First-principles data

formula	symmetry	method	result
orthorhombic GePd	-	PBE	unit cell volume (8 atoms) 132.8 Å³
PrPtSb	P-6m2, hexagonal	r2SCAN	volume of the unit cell (Z = 1) 74.91 Å³
CLi4SSr	P-6m2, hexagonal	PBEsol	volume of the unit cell (Z = 1) 121.0 Å³
Se4SnTl2Zn	I-42m, tetragonal	LDA	unit cell volume (16 atoms) 397.7 Å³
Be2HgMgTe4	P3m1, trigonal	PET-MAD-S 1.6 (machine-learned potential)	unit cell volume 227.2 Å³; number of atoms in the cell 8; volume per atom 28.40 Å³
Cl4CuIn	P-42c, tetragonal	r2SCAN	unit cell volume 320.8 Å³; number of formula units Z 2
CdGePAs	Pc	r2SCAN	volume of the conventional unit cell (Z = 4) 381.3 Å³
Ag2CdS2Se2Sn	C2, monoclinic	AM05	unit-cell volume 411.2 Å³; number of atoms in the cell 16
Hf3Mo2WN6	R32	PBEsol	cell volume (hexagonal axes, 36 atoms) 445.7 Å³; volume per atom 12.38 Å³
AsFeMn	P4/nmm, tetragonal	PET-OMat-S (machine-learned potential)	unit cell volume 81.84 Å³; number of atoms in the cell 6
pyrite-type RhSe2	-	r2SCAN	unit cell volume (12 atoms) 221.4 Å³
DyHS	P63/mmc, hexagonal	r2SCAN+rVV10	cell volume V 178.1 Å³; number of formula units Z 4; volume per atom 14.84 Å³